Crystal; Space group; Case; Theory; Magnetic moment per atom [μ_B/atom]
K4PbPu3O12; R-3; -; r2SCAN+U; 0.00
Mg2VI6; P-31m, No. 162; 2D form, number of layers: 1; HSE06+D3; 0.33